With DFT-LDA, we obtain for stannite Cu2CdSnTe4 (-1.6% uniaxial strain parallel to [001]) an atomic volume of 28 Å3/atom.
With DFT (r2SCAN), we obtain for HfRuPtGa (I-4m2) an intraband plasma frequency of 5.19 eV, a root-mean-square Fermi velocity of 8.52 ×10⁵ m/s, a ρ·λ of 15.7 ×10⁻¹⁶ Ω m², a smallest principal plasma frequency of 2.06 eV, a maximum plasma frequency of 8.51 eV and an electrical resistivity times electron mean free path (ρ·λ) for transport along the best axis of 5.91 ×10⁻¹⁶ Ω m².
Calculations on TiNb4Mo3Te (P4/nmm) with rev-vdW-DF2 yield a density of 8.64 g/cm3, an energy relative to competing phases of 67 meV/atom and a total density of states (TDOS) at E_F of 0.55 per eV per atom.
With PET-OMat-S (machine-learned potential), we obtain for Pd2Se3 (R-3m) (remark: doubtful: it includes the strain energy of another functional's geometry) a formation energy from the elements of -0.3 eV per atom.